* tetragonal InAuTiZr (P4mm): r2SCAN meta-GGA free-carrier plasma energy without interband screening 4.34 eV, minimum unscreened plasma energy over polarizations 3.20 eV, lowest plasmon energy 13.04 eV, solar absorptance of an opaque sample 44 %, T_lum (film thickness 10 nm) 30 %, spectral width of the indefinite-permittivity range 0.00 eV
* YV6Sn6 (P6/mmm): r2SCAN meta-GGA free-carrier plasma energy without interband screening 2.03 eV, minimum unscreened plasma energy over polarizations 1.72 eV, lowest plasmon energy 16.76 eV, solar absorptance of an opaque sample 48 %, T_lum (film thickness 10 nm) 30 %, spectral width of the indefinite-permittivity range 0.00 eV
* hexagonal Zn3AuIr2Zr3 (P-62m): r2SCAN meta-GGA free-carrier plasma energy without interband screening 3.20 eV, minimum unscreened plasma energy over polarizations 2.79 eV, lowest plasmon energy 13.53 eV, solar absorptance of an opaque sample 42 %, T_lum (film thickness 10 nm) 18 %, spectral width of the indefinite-permittivity range 0.00 eV
* tetragonal CuPd3Sr2Ge4 (P-4m2): r2SCAN meta-GGA free-carrier plasma energy without interband screening 4.88 eV, minimum unscreened plasma energy over polarizations 4.74 eV, lowest plasmon energy 13.98 eV, negative of the ratio of the real to the imaginary part of the permittivity at 633 nm 0.45, solar absorptance of an opaque sample 41 %, T_lum (film thickness 10 nm) 51 %
* cubic GaPtRhMg (F-43m): r2SCAN meta-GGA free-carrier plasma energy without interband screening 5.35 eV, lowest plasmon energy 18.35 eV, negative of the ratio of the real to the imaginary part of the permittivity at 633 nm 0.15, solar absorptance of an opaque sample 43 %, T_lum (film thickness 10 nm) 34 %, absorptive part ε2 of the interband dielectric function averaged from 800 to 2500 nm 24
* cubic GaFeNi2 (Fm-3m): r2SCAN meta-GGA free-carrier plasma energy without interband screening 6.43 eV, lowest plasmon energy 15.42 eV, solar absorptance of an opaque sample 39 %, T_lum (film thickness 10 nm) 20 %, absorptive part ε2 of the interband dielectric function averaged from 800 to 2500 nm 10
* Y3SeO7 (C2221): r2SCAN meta-GGA free-carrier plasma energy without interband screening 1.42 eV, minimum unscreened plasma energy over polarizations 0.66 eV, lowest plasmon energy 1.02 eV, interband absorption edge 3.04 eV, transparency window width above the plasmon energy 2.02 eV, solar absorptance of an opaque sample 84 %
* orthorhombic Sn5Pr3 (Cmcm): r2SCAN meta-GGA free-carrier plasma energy without interband screening 2.49 eV, minimum unscreened plasma energy over polarizations 2.32 eV, lowest plasmon energy 13.33 eV, solar absorptance of an opaque sample 42 %, T_lum (film thickness 10 nm) 19 %, spectral width of the indefinite-permittivity range 0.00 eV
* tetragonal Al2PtLaGe (I4mm): r2SCAN meta-GGA free-carrier plasma energy without interband screening 3.81 eV, minimum unscreened plasma energy over polarizations 3.53 eV, lowest plasmon energy 14.64 eV, solar absorptance of an opaque sample 45 %, T_lum (film thickness 10 nm) 21 %, spectral width of the indefinite-permittivity range 0.00 eV
* orthorhombic Zn9Rh2Ca3 (Immm): r2SCAN meta-GGA free-carrier plasma energy without interband screening 4.06 eV, minimum unscreened plasma energy over polarizations 2.98 eV, lowest plasmon energy 12.94 eV, negative of the ratio of the real to the imaginary part of the permittivity at 633 nm 0.76, solar absorptance of an opaque sample 30 %, T_lum (film thickness 10 nm) 31 %
* Ba3Ga2Al3 (P63/mmc): r2SCAN meta-GGA free-carrier plasma energy without interband screening 2.61 eV, minimum unscreened plasma energy over polarizations 2.35 eV, lowest plasmon energy 10.52 eV, solar absorptance of an opaque sample 47 %, T_lum (film thickness 10 nm) 23 %, spectral width of the indefinite-permittivity range 0.00 eV
* tetragonal dinickel boride (I4/mcm): r2SCAN meta-GGA free-carrier plasma energy without interband screening 5.07 eV, minimum unscreened plasma energy over polarizations 4.70 eV, lowest plasmon energy 9.81 eV, solar absorptance of an opaque sample 41 %, T_lum (film thickness 10 nm) 20 %, spectral width of the indefinite-permittivity range 0.00 eV
* Sr2CuAu2 (Immm): r2SCAN meta-GGA free-carrier plasma energy without interband screening 4.68 eV, minimum unscreened plasma energy over polarizations 3.66 eV, lowest plasmon energy 8.11 eV, negative of the ratio of the real to the imaginary part of the permittivity at 633 nm 1.3, solar absorptance of an opaque sample 36 %, T_lum (film thickness 10 nm) 50 %
* rhombohedral Al7Cu2Sc3 (R-3m): r2SCAN meta-GGA free-carrier plasma energy without interband screening 3.72 eV, minimum unscreened plasma energy over polarizations 3.51 eV, lowest plasmon energy 15.24 eV, solar absorptance of an opaque sample 41 %, T_lum (film thickness 10 nm) 17 %, spectral width of the indefinite-permittivity range 0.00 eV
* BaMgInGa2 (I-4m2): r2SCAN meta-GGA free-carrier plasma energy without interband screening 4.08 eV, minimum unscreened plasma energy over polarizations 3.43 eV, lowest plasmon energy 11.35 eV, solar absorptance of an opaque sample 44 %, T_lum (film thickness 10 nm) 21 %, spectral width of the indefinite-permittivity range 0.00 eV
* orthorhombic Rh3NdSi2 (Imma): r2SCAN meta-GGA free-carrier plasma energy without interband screening 2.82 eV, minimum unscreened plasma energy over polarizations 2.17 eV, lowest plasmon energy 17.85 eV, solar absorptance of an opaque sample 46 %, T_lum (film thickness 10 nm) 23 %, spectral width of the indefinite-permittivity range 0.00 eV